Calculated properties

ZnFeO5P (Cc) by r2SCAN+U and HSE06 => elastic constant C11 156 GPa, elastic constant C12 88.6 GPa, elastic constant C13 81.7 GPa, elastic constant C22 319 GPa, elastic constant C23 122 GPa, elastic constant C33 169 GPa